According to MS2, trigonal C2Cs2Pt (space group P-3m1, No. 164) has a conventional cell volume of 145.6 Å³, a number of formula units Z of 1 and a volume per atom of 29.12 Å³.

At the DFT (r2SCAN) level, triclinic Ba2CaRuSb3 (space group P1, No. 1) shows a conventional cell volume (Z = 8) of 1852 Å³.

At the DFT (r2SCAN) level, trigonal Cu5MoO4 (space group P-3, No. 147) shows a volume of the conventional unit cell (Z = 2) of 269.2 Å³.

At the DFT-PBEsol level, orthorhombic C2CrLa (space group Amm2, No. 38) shows a unit-cell volume of 113.1 Å³ and a number of formula units Z of 2.